CrMn₄Ta₅ (P4/mmm) | r²SCAN | ε″ (interband, 0.5 eV) 13 | ε″ (interband, 0.75 eV) 18 | ε″ (interband, 1 eV) 20 | ε″ (interband, 1.25 eV) 22 | ε″ (interband, 1.5 eV) 25 | ε″ (interband, 2 eV) 31
Cl₅Rb₇Te (Cmcm) | r2SCAN+rVV10 | Rb–Cl nearest-neighbor distance 3.17 Å | Rb–Te nearest-neighbor distance 3.49 Å
Au₃BiInSb (P2₁/m) | MACE-MPA-0 (machine-learned potential) (remark: without LO-TO splitting) | ω_max(Γ) 137 cm^-1
LiTlHgTe2 (C2/m), (110) surface, 8.6 Å film | HISS | calculated smallest direct gap 2.125 eV
O₅Sc₂Zn₂ (Pnnm) | r²SCAN | ΔE_f -2.8 eV per atom
Nd7Pt3 (P63mc) | r²SCAN | absorption cross section per unit volume of a small sphere in water from 400 to 700 nm 23 μm²/μm³ | absorption cross section per unit volume of a small sphere in water from 700 to 1350 nm 5.0 μm²/μm³
Cs2LiScCl6 (R-3m) | r2SCAN+rVV10 | B/G 1.70 | longitudinal speed of sound 3.63 km s⁻¹ | transverse sound velocity 2.09 km s⁻¹ | average sound speed v_avg 2.32 km s⁻¹ | Debye temp. 230 K | minimum lattice contribution to the thermal conductivity 0.48 W m⁻¹ K⁻¹
Pb₅Se₃Te₃Zn (P3m1) | HSE06 | calculated smallest direct gap 1.131 eV